- MnPd4Cu4 [I4/mmm]: DFT (PBEsol) total magnetic moment per formula unit 4.30 μB
- AuRh2Te4 [P-1]: r²SCAN+rVV10 total magnetic moment per formula unit 0.00 μB
- Ca3Cu4Sn4 [Immm]: r2SCAN meta-GGA total magnetic moment per formula unit 0.00 μB
- YCoAl4 [Pmma]: r2SCAN meta-GGA total magnetic moment per formula unit 0.00 μB
- MgRh2O4 [P2/m]: r2SCAN meta-GGA total magnetic moment per formula unit 0.00 μB
- spinel ZnAl2Se4: r²SCAN+rVV10 total magnetic moment per formula unit 0.00 μB
- Li2SiF6 [P-31m]: r²SCAN0 total magnetic moment per formula unit 0.00 μB
- La2ZnNiS6 [P1]: r²SCAN+rVV10 total magnetic moment per formula unit 0.16 μB
- Ba8CaAu4 [C2/m]: r2SCAN meta-GGA total magnetic moment per formula unit 0.72 μB
- TlPuCl5 [C2/c]: r²SCAN+rVV10 total magnetic moment per formula unit 4.00 μB
- Fe4CoPt3 [P4/mmm]: r2SCAN meta-GGA total magnetic moment per formula unit 15.42 μB
- SrPtIn2 [Cmcm]: DFT (PBE) total magnetic moment per formula unit 0.00 μB
- NaCdMoF6 [P312]: r²SCAN+U (remark: the magnetic order is undecided) total magnetic moment per formula unit 0.00 μB
- MoPd5Au2 [I4/mmm]: r2SCAN meta-GGA total magnetic moment per formula unit 0.00 μB
- Na2GdCl5 [Pnma]: r2SCAN meta-GGA total magnetic moment per formula unit 7.00 μB
- Ho2CP2O2 [C2/m]: DFT (PBEsol) (remark: another spin order may be lower) total magnetic moment per formula unit 7.76 μB
- Sr4IrCrO8 [Cmmm]: r2SCAN meta-GGA (remark: another spin order may be lower) total magnetic moment per formula unit 0.99 μB
- CrTiO2(OH)3 [Cm]: r²SCAN+rVV10 total magnetic moment per formula unit 0.00 μB
- CaAu [P21/m]: DFT (PBE) total magnetic moment per formula unit 0.00 μB
- TaVGeC [P63mc]: r2SCAN meta-GGA total magnetic moment per formula unit 0.00 μB
- Mn2Fe4CdPb [R-3m]: DFT-LDA (remark: another spin order may be lower) total magnetic moment per formula unit 13.64 μB
- LaPSe3 [P21/m]: r²SCANh total magnetic moment per formula unit 0.00 μB
- Cu2Ga2HfSnO8 [Imm2]: WC total magnetic moment per formula unit 0.41 μB
- FeOCl-type ZrNCl: vdW-DF-cx total magnetic moment per formula unit 0.00 μB